First-principles data

Calculations on triclinic iron oxide Fe₉O₁₀ [#2] with r²SCAN+U yield a formation energy from the elements of -1.5 eV atom⁻¹.

With rev-vdW-DF2, we obtain for orthorhombic Ge₃Se₂S [#38] a formation energy from the elements of -0.2 eV atom⁻¹.

With r2SCAN meta-GGA, we obtain for orthorhombic barium tantalum oxide Ba₂TaO₅ [#62] a formation energy from the elements of -3.0 eV atom⁻¹.

Calculations on CrB-type NbB with DFT-LDA yield a formation energy from the elements of -0.8 eV atom⁻¹.

Calculations on monoclinic Sc₆AsP₂Se₃ [#12] with PET-MAD-S 1.6 (machine-learned potential) yield a formation energy from the elements of -1.8 eV atom⁻¹.

With r²SCAN+rVV10, we obtain for monoclinic cesium thulium yttrium sulfide Cs₃Tm₂YS₆ [#12] a formation energy from the elements of -2.2 eV atom⁻¹.

Calculations on monoclinic aluminum tantalum oxide AlTaO₄ [#13] with r2SCAN meta-GGA yield a formation energy from the elements of -3.2 eV atom⁻¹.

With rev-vdW-DF2, we obtain for K4AuICl2 [P2/m] a formation energy from the elements of -1.6 eV atom⁻¹.

Calculations on tetragonal Ca-Au-Zn-Ga compound CaAuZn₂Ga [#107] with PET-OMat-S (machine-learned potential) yield a formation energy from the elements of -0.4 eV atom⁻¹.

Calculations on SrPt2SnSb [P21/m] with r2SCAN meta-GGA yield a formation energy from the elements of -0.9 eV atom⁻¹.

Calculations on cubic Mg-Y-Sc-Al compound MgYScAl [#216] with DFT (PBEsol) yield a formation energy from the elements of -0.3 eV atom⁻¹.

With r²SCAN+rVV10, we obtain for trigonal Sn₃I₄Br₂ [#164] a formation energy from the elements of -0.6 eV atom⁻¹.